First-principles data

r2SCAN run on intermetallic Y₂Co₂Ru (C2/c, no. 15) finished: E_above_hull = 64 meV atom⁻¹, cohesive energy = 4.96 eV per atom, density of states at the Fermi level = 0.51 per eV per atom, Sommerfeld constant without mass enhancement = 6.05 mJ/(mol K²), density = 7.14 g cm⁻³
r2SCAN run on intermetallic PtCuAg (I4mm, no. 107) finished: E_above_hull = 74 meV atom⁻¹, cohesive energy = 4.20 eV per atom, density of states at the Fermi level = 0.35 per eV per atom, Sommerfeld constant without mass enhancement = 2.49 mJ/(mol K²), density = 13.88 g cm⁻³, formation energy with SOC = -0.035 eV per atom